Simulation summary

Formula, Symmetry, System, Functional, Remark, Result
olivine-type calcium thiosilicate(010) surface, -, -, r²SCAN, -, surface energy γ 0.7 J/m2
SrCd2YTe4, No. 74, ordered Imma structure with 62% unlike-atom pairs, DFT-LDA, doubtful: it includes the strain energy of another functional's geometry, E − E(P2/m ordering) -20.80 meV atom⁻¹
NaCl2, I4/mmm, -, GGA-PBEsol, -, lowest q = 0 optical phonon frequency ν_opt (minus sign if imaginary) 34.30 cm⁻¹
Hf4TiZn, No. 123, -, r²SCAN, -, mean atoms-in-molecules (AIM) charge on Hf 0.24 e; mean atoms-in-molecules (AIM) charge on Ti 0.18 e; mean atoms-in-molecules (AIM) charge on Zn -1.14 e